Compound; Symmetry; Method; Result
CsRbCd2Sb2; P4mm; r²SCAN; "conventional cell volume 216.4 Å³; number of formula units Z 1"
A15 molybdenum; -; r²SCAN; "conventional cell volume (8 atoms) 127.4 Å³; volume per atom 15.92 Å³"
rhombohedral ordered InAs0.8Sb0.2; R3m, no. 160; MACE-MPA-0 (machine-learned potential); "conventional cell volume (hexagonal axes) 929.9 Å³; number of atoms in the cell 30"
Li7O2; R-3m; r²SCAN; "conventional cell volume (hexagonal axes) 318.9 Å³; number of formula units Z 3"
Pb2Bi2O5; P21/c; MACE-MPA-0 (machine-learned potential); conventional cell volume (Z = 2) 362.8 Å³
tetragonal Fe2HfSi2; I4/mmm, no. 139; r²SCAN; "conventional cell volume 140.1 Å³; number of atoms in the cell 10; volume per atom 14.01 Å³"
orthorhombic AlNi2Ta; Immm, no. 71; HSE; conventional cell volume (Z = 2) 104.4 Å³
monoclinic NbTaYLaO8; C2, no. 5; optB88-vdW; conventional cell volume (Z = 2) 317.7 Å³
ThZr2O6; C2/m; GGA-PBEsol; "conventional cell volume 260.0 Å³; number of formula units Z 2"
trigonal Cu2ScLuO4; P-3m1, no. 164; r²SCAN; conventional cell volume (8 atoms) 108.8 Å³
trigonal Cd6SeTe5; P3m1, no. 156; DFT-LDA; "conventional cell volume 390.1 Å³; number of formula units Z 1"
rhombohedral Ga5PBi3Sb; R3m, no. 160; r²SCAN+SOC; "conventional cell volume (hexagonal axes) 871.4 Å³; number of atoms in the cell 30"
cubic zirconium(II) hydride; -; GGA-PBEsol; "conventional cell volume 108.1 Å³; number of atoms in the cell 12"
orthorhombic Ni2PdMn; Pmmm, no. 47; GGA-PBEsol; conventional cell volume (Z = 1) 47.58 Å³
rhombohedral LuCsCl2Br2; R3m, no. 160; GGA-PBEsol; conventional cell volume (hexagonal axes, 18 atoms) 582.7 Å³
Lu15YV16O64; I-4m2; r²SCAN; conventional cell volume (192 atoms) 2454 Å³
trigonal AlIn3P2Sb2; P3m1, no. 156; GGA-PBEsol; conventional cell volume (8 atoms) 226.9 Å³
perovskite YFO; -; GGA-PBEsol; "conventional cell volume 219.2 Å³; number of formula units Z 4; volume per atom 10.96 Å³"
PbCd2S2Se; Cmc21; HSE; "conventional cell volume 704.8 Å³; number of atoms in the cell 24"
tetragonal HfCaNa2F8; I-4, no. 82; r²SCAN; conventional cell volume (24 atoms) 310.8 Å³
cubic Sr4GeBr4; P-43m, no. 215; DFT-LDA; "conventional cell volume (9 atoms) 343.1 Å³; volume per atom 38.12 Å³"
trigonal SrSiV2O8; P-3, no. 147; GGA-PBEsol; "conventional cell volume (12 atoms) 159.1 Å³; volume per atom 13.26 Å³"
orthorhombic VCrLiSe4; Imma, no. 74; r²SCAN+rVV10; conventional cell volume (28 atoms) 572.6 Å³
tetragonal Ti2La3N6; I4/mmm, no. 139; GGA-PBE; conventional cell volume (Z = 2) 322.3 Å³
orthorhombic Al2Ga2N3As; Pmm2, no. 25; optB88-vdW; conventional cell volume (Z = 1) 111.0 Å³
tetragonal BeZnTe2; I-42d, no. 122; r²SCAN; "conventional cell volume 407.4 Å³; number of formula units Z 4; volume per atom 25.46 Å³"
Li2GeMn3O8; Cmc21; PBE+U; "conventional cell volume (56 atoms) 566.2 Å³; volume per atom 10.11 Å³"
AlCl3; R-3c; GGA-PBEsol; "conventional cell volume (hexagonal axes) 479.9 Å³; number of atoms in the cell 24"
rhombohedral ErNaSe2; R-3m, no. 166; r²SCAN; "conventional cell volume (hexagonal axes, Z = 3) 300.0 Å³; volume per atom 25.00 Å³"
trigonal Pt2TiSe6; P-3m1, no. 164; PBE+D3(BJ); conventional cell volume (Z = 1) 184.5 Å³
tetragonal FeNb4P; P4/mcc, no. 124; r²SCAN; "conventional cell volume 189.8 Å³; number of atoms in the cell 12"
orthorhombic ordered Ta1.5Nb1.5W; Imm2, no. 44; r²SCAN; "conventional cell volume 278.7 Å³; number of atoms in the cell 16"